Calculated properties

According to r2SCAN, TmNi4B (P6/mmm) has an elastic constant (C11) of 294 GPa, an elastic constant (C12) of 110 GPa, an elastic constant (C13) of 124 GPa, an elastic constant (C33) of 334 GPa and an elastic constant (C44) of 77.7 GPa. At the r2SCAN+rVV10 with HSE06 band edges level, a tellurium vacancy (V$_\text{Te}$) in cesium erbium cadmium telluride CsErCdTe$_{3}$ (Cmcm) (8f site, fractional coordinates 0, 0.38, 0.54) (remark: further charges may be stable) shows a zero phonon line (electron capture at charge +1) of 1.66 eV, a relaxation energy (electron capture at charge +1) of 0.69 eV, a mean phonon energy (electron capture at charge +1) of 12 meV, a lower bound on the Huang Rhys factor (electron capture at charge +1) of 59.6, a classical barrier to nonradiative capture (electron capture at charge +1) of 0.34 eV and an emission peak if radiative (electron capture at charge +1) of 0.97 eV. At the r2SCAN+rVV10 level, Te$_{2}$O$_{3}$F$_{3}$ (R$\bar{3}$) shows an energy above hull of 75 meV/atom, a cohesive energy of 3.61 eV/atom, a density of 5.01 g/cm³ and a formation energy with spin-orbit coupling of -1.562 eV/atom. According to r2SCAN, the lanthanum palladium tin antimonide La$_{2}$Pd$_{4}$SnSb$_{3}$ (P$\bar{4}$m2) has a states at the Fermi level of 0.45 per eV per atom. At the r2SCAN+rVV10 level, the Ca-Rh-Pt compound Ca$_{6}$RhPt (Amm2) shows a shear modulus of 16.6 GPa, a Young's modulus of 42.0 GPa, a Poisson ratio of 0.27, a density of 3.74 g/cm³, a hydrostatic bulk modulus of 28.0 GPa and a universal anisotropy index of 0.76. At the r2SCAN level, Ti4NbPt5 (P4/mmm) shows a sizes of spin moments (with spin-orbit coupling, Ti) of 0.62 μB. According to r2SCAN with HSE06 band edges, Er on Al's site in Al2CS (I-42d) has an emission width at 300 K (electron capture at charge +1) of 0.41 eV. At the r2SCAN level, EuOHBr (C2/m) shows a highest phonon frequency of 3769 cm-1, a highest longitudinal phonon frequency at gamma of 3769 cm-1, a mean phonon frequency of 525 cm-1, a Debye temperature of the mean phonon frequency of 1007 K, a widest phonon gap of 3112 cm-1 and a zero point energy of 97.7 meV/atom.